Calculated properties

## Ag16Cu8TcP7Se32 (P1)
r2SCAN results
G-modulus: 14 GPa
Young's modulus of elasticity: 39 GPa

## Nb2VPd9 (P4/mmm), Ti substituting for Nb, 1 in 4
PBEsol results
density of states within about 0.4 eV of the Fermi energy: 0.863 states/eV per atom
spin polarization near the Fermi level: 51.39 %
total spin moment ms of the cell: 5.381 μ_B
largest on-site spin moment: 2.053 μ_B